Calculated properties

Mn$_{5}$O$_{9}$F (No. 1) (at 600 K) was studied in r2SCAN+U+rVV10, where its cubic forces at classical thermal displacements percent of harmonic equals 19, its four phonon percent of heat carrying phonons scattering equals 8 and its tunnelling percent of conductivity equals 4.
Within r2SCAN+rVV10 with HSE06 band edges, Se on Br's site in ZrNBr (R-3m) (remark: further charges may be stable) is found to have a zero phonon line (electron capture at charge 0) of 1.68 eV, a relaxation energy (electron capture at charge 0) of 0.59 eV, a mean phonon energy (electron capture at charge 0) of 39 meV, a lower bound on the Huang Rhys factor (electron capture at charge 0) of 15.0, a classical barrier to nonradiative capture (electron capture at charge 0) of 0.50 eV and an emission peak if radiative (electron capture at charge 0) of 1.09 eV.